rhombohedral TlNiP₃O₉ (R3, no. 146) / r2SCAN+U / Ni-projected spin moment magnitude from a calculation with spin-orbit coupling: 1.75 Bohr magnetons / total spin moment (SOC included): 2.00 μB per formula unit
tetragonal SrEuH₂I₂ (P4mm, no. 99) / r2SCAN+rVV10 / Eu-projected spin moment magnitude from a calculation with spin-orbit coupling: 6.70 Bohr magnetons / total spin moment (SOC included): 6.98 μB per formula unit
Mn2Au3Al3 (P63/mcm) / r²SCAN / Mn-projected spin moment magnitude from a calculation with spin-orbit coupling: 4.00 Bohr magnetons / total spin moment (SOC included): 7.92 μB per formula unit
tetragonal TaVIr₂ (P4/mmm, no. 123) / r²SCAN / V-projected spin moment magnitude from a calculation with spin-orbit coupling: 0.84 Bohr magnetons